Calculated properties

## Hf₂WN (space group Immm)
HSE06 results
V/N: 16.0 Å3/atom

## K₂GeSe₂S (space group C2/m)
r²SCAN+rVV10 results
CBM effective mass: 0.99 mₑ